{"formula": "InBeMgLiTe4", "sg": "I-4, no. 82", "xc": "derived from HSE06, and from the study of doping limits (r2SCAN+rVV10, against HSE06's band edges)", "energy difference between the n-type and p-type doping limits [eV]": 0.85}
{"formula": "InTeS", "sg": "P2_1/c, no. 14", "xc": "HSE06+SOC", "largest principal value of the undoped σ/τ tensor at room temperature [×10¹⁸ per Ω m s]": 0.00066, "largest principal value of the undoped σ/τ tensor at 600 K [×10¹⁸ per Ω m s]": 0.17, "largest principal value of the undoped σ/τ tensor at 900 K [×10¹⁸ per Ω m s]": 1.3, "intrinsic conductivity per relaxation time σ/τ at room temperature along the second most conductive axis [×10¹⁸ per Ω m s]": 0.00062, "intrinsic conductivity per relaxation time σ/τ at 600 K along the second most conductive axis [×10¹⁸ per Ω m s]": 0.15, "intrinsic conductivity per relaxation time σ/τ at 900 K along the second most conductive axis [×10¹⁸ per Ω m s]": 1.1}